With DFT (r2SCAN), we obtain for Ga2AlAs3 in I-4m2 a magnetic moment of 0.0 μB/atom. Calculations on rhombohedral InSbTe<sub>3</sub> in R3m, No. 160 with HSEsol yield a magnetic moment of 0.0 μB/atom. Calculations on tetragonal Ta<sub>5</sub>GaB<sub>2</sub> in I4/mcm, No. 140 with DFT (r2SCAN) yield a magnetic moment of 0.0 μB/atom. With DFT (r2SCAN), we obtain for monoclinic Ba<sub>2</sub>Cu(AsO<sub>4</sub>)<sub>2</sub> in C2/m, No. 12 a magnetic moment of 0.0 μB/atom. Calculations on rhombohedral Cr<sub>5</sub>C<sub>3</sub> in R-3m, No. 166 with DFT (r2SCAN) yield a magnetic moment of 0.0 μB/atom. Calculations on C14H8Fe2N6O4S4 in P-1 (at 6 GPa) with r²SCAN+D3(BJ) yield a magnetic moment of 0.1 μB/atom. With r²SCAN+U, we obtain for Co3OF5 in Amm2 a magnetic moment of 0.1 μB/atom. Calculations on tetragonal LaMnGa in P4/nmm, No. 129 with TM (remark: not the ground state) yield a magnetic moment of 1.0 μB/atom. Calculations on rhombohedral Al<sub>2</sub>S<sub>3</sub> in R-3c, No. 167 with DFT (r2SCAN) yield a magnetic moment of 0.0 μB/atom. With DFT (r2SCAN), we obtain for Mo2NiPd6 in Fmmm a magnetic moment of 0.1 μB/atom. With DFT (r2SCAN), we obtain for orthorhombic Sc<sub>2</sub>P in Pnma, No. 62 a magnetic moment of 0.1 μB/atom. Calculations on tetragonal Zn<sub>2</sub>OS in I-42d, No. 122 with DFT (r2SCAN) yield a magnetic moment of 0.0 μB/atom.